Computed values

Crystal  Symmetry  Functional  Result
NbSn4S6Se4  P3m1  HSE06+D3(BJ)  unit-cell volume (15 atoms) 330.3 Å³
Bi2Sb2S3  R-3m  rVV10  unit-cell volume (hexagonal axes) 598.4 Å³; number of formula units Z 3